LiSbS2 [C2/m] by r²SCAN+rVV10 => total magnetization per formula unit 0.00 μ_B
Fe2TiSi [I4/mmm] by r²SCAN => total magnetization per formula unit 0.00 μ_B
Ba2LaFeO6 [Fm-3m] by r²SCANh (remark: not the ground state) => total magnetization per formula unit 3.0 μ_B
ilmenite TiNiO3 [R-3] by HSE (remark: not the ground state) => total magnetization per formula unit 2.0 μ_B
MgWMo2Se6 [Imm2] by r²SCAN+rVV10 (remark: the magnetic order is undecided) => total magnetization per formula unit 1.0 μ_B
Hf2Nb2Rh [I4/mmm] by r²SCAN => total magnetization per formula unit 0.00 μ_B
YAgAsBr [P-3m1] by r²SCAN+rVV10 => total magnetization per formula unit 0.00 μ_B
Ca2RuTaO6 [I4/m] by GGA-PBE (remark: another spin order may be lower) => total magnetization per formula unit 1.0 μ_B
gamma′-Ni3Al [Pm-3m] by vdW-DF (remark: doubtful: the smearing may have much effect on the result) => total magnetization per formula unit 0.38 μ_B
Fe8In [I4/mmm] by DFT-LDA (remark: another spin order may be lower) => total magnetization per formula unit 18.47 μ_B
WFeZn2 [P4/mmm] by WC (remark: another spin order may be lower) => total magnetization per formula unit 2.60 μ_B
CaSnF6 [R-3] by r²SCAN+U => total magnetization per formula unit 0.00 μ_B
SrH2SiO4 [I-42d] by r²SCAN => total magnetization per formula unit 0.00 μ_B
Cu2CoI4 [Fmm2] by SCAN0 => total magnetization per formula unit 0.00 μ_B
EuIrAl4Si2 [P4/mmm] by GGA-PBE => total magnetization per formula unit 0.00 μ_B
Chevrel phase MgMo6S8 by r²SCAN => total magnetization per formula unit 0.00 μ_B
CsSrSb [P4/nmm] by r²SCAN+rVV10 => total magnetization per formula unit 0.00 μ_B
Ni2PtSi [I4/mcm] by GGA-PBE => total magnetization per formula unit 0.00 μ_B
Pt2ScInTe5 [C2/m] by r²SCAN+rVV10 => total magnetization per formula unit 0.00 μ_B
TbNiZn [P-62m] by r²SCAN (remark: 4f moments left out) => total magnetization per formula unit 0.00 μ_B
Pd2Co3In2 [C2/m] by PBEsol+SOC (remark: another spin order may be lower) => total magnetization per formula unit 4.55 μ_B
MnW2O4 [I41/amd] by r²SCAN+U => total magnetization per formula unit 0.00 μ_B
Ta2MoN5 [C2/m] by r²SCAN => total magnetization per formula unit 0.00 μ_B
Gd6Ru2Ga [Immm] by PBE+U (remark: another spin order may be lower) => total magnetization per formula unit 44.04 μ_B